{"compound": "CsNO₃", "space_group": "Pmmn, orthorhombic", "method": "hybrid DFT (HSE06)", "volume of the conventional unit cell [Å³]": 184.7, "number of atoms in the cell": 10}
{"compound": "Fr₂NbSeBr₅", "space_group": "I4mm, tetragonal", "method": "DFT (r2SCAN)", "volume of the conventional unit cell (Z = 2) [Å³]": 667.3}
{"compound": "AuO", "space_group": "P2₁/c, monoclinic", "method": "PET-OMat-S (machine-learned potential)", "volume of the conventional unit cell (8 atoms) [Å³]": 123.5, "volume per atom [Å³]": 15.44}
{"compound": "Pb₂BiTaO₆", "space_group": "P4/mmm, tetragonal", "method": "DFT (PBE)", "unit cell volume [Å³]": 157.3, "number of atoms in the cell": 10}
{"compound": "GeSiO₄", "space_group": "P6₃mc, hexagonal", "method": "rigid-ion Morse (force field)", "cell volume V [Å³]": 226.3, "number of formula units Z": 2}
{"compound": "Cs₂K₂Mg₄SbAs₃", "space_group": "I4mm, tetragonal", "method": "DFT (r2SCAN)", "cell volume V (24 atoms) [Å³]": 742.6}
{"compound": "ZrMo₃Se₈", "space_group": "R-3m, rhombohedral", "method": "rev-vdW-DF2", "unit cell volume (hexagonal axes) [Å³]": 769.7, "number of formula units Z": 3}
{"compound": "LaMgAlSi₂", "space_group": "P3m1, trigonal", "method": "DFT (r2SCAN)", "volume of the conventional unit cell [Å³]": 116.1, "number of atoms in the cell": 5, "volume per atom [Å³]": 23.21}